## cubic Si2TeO7 in No. 205
r2SCAN results
unit cell volume: 531.6 Å³
number of atoms in the cell: 40

## trigonal LiSbS2 in No. 164
PBE results
unit cell volume (Z = 1): 84.79 Å³

## tetragonal Co2PtNiAl2 in No. 99
PBEsol results
unit cell volume (Z = 1): 71.09 Å³

## monoclinic LaSb3F12 in No. 8
r²SCAN+D3 results
unit cell volume: 465.0 Å³
number of atoms in the cell: 32